DFT results

1. Al<sub>5</sub>InAs<sub>3</sub>Sb<sub>3</sub> (space group No. 156): DFT-LDA unit cell volume (Z = 1) 313.2 Å³
2. AgPd<sub>3</sub>Ge (space group No. 57): r²SCAN unit cell volume 319.6 Å³, number of formula units Z 4, volume per atom 15.98 Å³
3. Sc<sub>2</sub>Se<sub>3</sub> (space group No. 12): r2SCAN+rVV10 unit cell volume (Z = 4) 475.4 Å³
4. BaPbCa<sub>2</sub>SbBiS (space group No. 107): DFT-LDA unit cell volume 445.7 Å³, number of formula units Z 2
5. Mg2HgCdSe4 (space group I-42m): r2SCAN+rVV10 unit cell volume 437.0 Å³, number of formula units Z 2
6. Au<sub>3</sub>Ba<sub>6</sub>Sb<sub>2</sub>As (space group No. 15): HSE unit cell volume (48 atoms) 1639 Å³, volume per atom 34.15 Å³
7. ZnIrTa (space group No. 63): r²SCAN unit cell volume (Z = 8) 362.9 Å³, volume per atom 15.12 Å³
8. Al<sub>3</sub>Rh<sub>2</sub>La (space group No. 191): r²SCAN unit cell volume (6 atoms) 108.3 Å³